First-principles data

With r2SCAN meta-GGA, we obtain for Li2Sr2PSb (P-6m2, No. 187) a cell volume V of 151.4 Å³, a number of formula units Z of 1 and a volume per atom of 25.23 Å³.
With MACE-MPA-0 (machine-learned potential), we obtain for RhCo5Ni4 (P3m1) a cell volume V of 113.7 Å³ and a number of atoms in the cell of 10.
With PET-MAD-S 1.6 (machine-learned potential), we obtain for Pb4SSeTe2 (R-3m) a cell volume V (hexagonal axes) of 757.7 Å³ and a number of formula units Z of 3.
With r2SCAN meta-GGA, we obtain for Rb4Zn6Ga4SnBi8Sb4 (I-42m, No. 121) a cell volume V (Z = 2) of 1640 Å³.
Calculations on BaLa2In2O7 (P42/mnm) with r2SCAN meta-GGA yield a cell volume V (Z = 4) of 734.4 Å³.
With r2SCAN meta-GGA, we obtain for PtAuF6 (Cmcm) a cell volume V (Z = 4) of 466.6 Å³.
With r2SCAN meta-GGA, we obtain for Ru5Pt (R32, No. 155) a cell volume V (hexagonal axes) of 247.7 Å³, a number of formula units Z of 3 and a volume per atom of 13.76 Å³.
Calculations on antifluorite Rb2O (Fm-3m) with GGA-PBEsol yield a cell volume V (12 atoms) of 299.0 Å³ and a volume per atom of 24.91 Å³.
With r2SCAN meta-GGA, we obtain for Hf7Al3B20 (P-6m2) a cell volume V (Z = 1) of 289.8 Å³.
Calculations on β-AlGaO3 with GGA-PBE yield a cell volume V of 204.1 Å³ and a number of formula units Z of 4.
Calculations on Sb2SiS5 (P21/c) with r2SCAN+rVV10 yield a cell volume V (32 atoms) of 859.2 Å³.
Calculations on Mg2Rh (I4/mcm, No. 140) with SevenNet-l3i5 (machine-learned potential) yield a cell volume V of 222.6 Å³ and a number of atoms in the cell of 12.
Calculations on Ga2GeTe (P-4m2, No. 115) with r2SCAN+rVV10 yield a cell volume V (4 atoms) of 104.4 Å³.
With PET-OMAD-S (machine-learned potential), we obtain for BaSrZr2O6 (Fm-3m, No. 225) a cell volume V of 574.4 Å³ and a number of atoms in the cell of 40.
Calculations on Y2HfIr4Si3 (P-4m2, No. 115) with r2SCAN meta-GGA yield a cell volume V of 176.0 Å³ and a number of formula units Z of 1.
With optB88-vdW, we obtain for AuTlSe2 (I-4m2) a cell volume V of 214.2 Å³ and a number of atoms in the cell of 8.